[MACE-MPA-0 (machine-learned potential)] Y4Co3Pt (#123): volume of the unit cell = 157.1 Å³, number of atoms in the cell = 8, volume per atom = 19.63 Å³
[optB86b-vdW] Al2BiSb (#122): cell volume = 495.7 Å³, number of formula units Z = 4
[MACE-MPA-0 (machine-learned potential)] Pt2NiCu9 (#123): unit cell volume (Z = 1) = 150.8 Å³
[GFN1-xTB (tight binding)] hexagonal diamond Sn (P63/mmc): cell volume V (4 atoms) = 138.1 Å³
[PBEsol] CaCu5-type LaNi5 (#191): unit cell volume (Z = 1) = 82.03 Å³, volume per atom = 13.67 Å³
[r2SCAN] CrB-type NiB: unit-cell volume (8 atoms) = 63.20 Å³
[rVV10] Rb2AgVS4 (#70): volume of the unit cell (Z = 8) = 1781 Å³
[BLYP] merenskyite (PdTe2): unit cell volume (Z = 1) = 85.05 Å³